Calculated properties

Calculations on La3MgAlS7 (P63, hexagonal) with HSE06 yield a unit cell volume of 552.2 Å³ and a number of formula units Z of 2. With r²SCAN, we obtain for LiCaN (Pnma, orthorhombic) a unit cell volume of 170.9 Å³ and a number of formula units Z of 4. Calculations on AuCuIn2S4 (I-4, tetragonal) with HSE06 yield a unit cell volume (Z = 2) of 364.3 Å³. Calculations on MnFeAl2 (Fm-3m) with PBE yield a unit cell volume (16 atoms) of 198.7 Å³ and a volume per atom of 12.42 Å³. Calculations on CsTiF3 (Cmcm) with r²SCAN yield a unit cell volume of 369.4 Å³, a number of atoms in the cell of 20 and a volume per atom of 18.47 Å³. With r2SCAN+rVV10, we obtain for Fr2YbI4 (I4/mmm, tetragonal) a unit cell volume (14 atoms) of 707.6 Å³. With RPBE, we obtain for Ga2AlPAs2 (Imm2, orthorhombic) a unit cell volume of 281.7 Å³, a number of atoms in the cell of 12 and a volume per atom of 23.48 Å³. With CHGNet 0.3.0 (machine-learned potential), we obtain for AgNiO2 (C2/c, monoclinic) a unit cell volume of 192.8 Å³, a number of formula units Z of 4 and a volume per atom of 12.05 Å³. Calculations on Y2Zr2PbSb (Imma, orthorhombic) with r²SCAN yield a unit cell volume (24 atoms) of 629.6 Å³ and a volume per atom of 26.23 Å³. With PBE, we obtain for TlNbS3 (Pnma, orthorhombic) a unit cell volume (Z = 4) of 483.4 Å³. With r²SCAN, we obtain for Ca4ZrPd5 (P4/mmm, tetragonal) a unit cell volume of 210.7 Å³, a number of formula units Z of 1 and a volume per atom of 21.07 Å³. Calculations on SrCu5Zn7 (Imm2, orthorhombic) with r²SCAN yield a unit cell volume of 382.2 Å³ and a number of atoms in the cell of 26. With r²SCAN, we obtain for Ni7Ag (Fm-3m, cubic) a unit cell volume of 363.9 Å³ and a number of formula units Z of 4. With SevenNet-l3i5 (machine-learned potential), we obtain for PbTiO2Se (P4mm, tetragonal) a unit cell volume of 91.75 Å³ and a number of atoms in the cell of 5. With PBEsol, we obtain for pyrite-type GeO2 a unit cell volume of 104.5 Å³ and a number of atoms in the cell of 12. Calculations on GaAl2N3 (P3m1) with PET-OMAD-S+D3(BJ) (machine-learned potential) yield a unit cell volume of 63.61 Å³ and a number of atoms in the cell of 6.